## CaAlSi2 (Pnma)
r²SCAN results
3d-projected local density of states at the Fermi level per eV per calcium atom: 0.30
3p-projected local density of states at the Fermi level per eV per aluminum atom: 0.19
3p-projected local density of states at the Fermi level per eV per silicon atom: 0.25